Calculated properties

formula, space group, case, functional, remark, result
orthorhombic Y2Cu3Ga, Fmmm, -, r²SCAN, -, avg. Bader vol. (Y) 15.9 Å³; avg. Bader vol. (Cu) 19.8 Å³; avg. Bader vol. (Ga) 22.4 Å³
monoclinic C13H9F4I2NOS, P2_1, -, r²SCAN+rVV10, -, avg. Bader vol. (F) 15.5 Å³
LiGaW2O8, P2/c, electrons, HSE06 + spin-orbit coupling, -, Seebeck coefficient S at room temperature and doping concentration 1e+18 cm⁻³ -696 μV/K; Seebeck coefficient S at room temperature and doping concentration 1e+19 cm⁻³ -498 μV/K; Seebeck coefficient S at room temperature and doping concentration 1e+20 cm⁻³ -302 μV/K; Seebeck coefficient S at room temperature and doping concentration 1e+21 cm⁻³ -126 μV/K
O1-NiO2, P-3m1, +3.38% shear strain between [11-20] and [1-100], r²SCAN+D3(BJ), doubtful, electron band mass 0.79 m0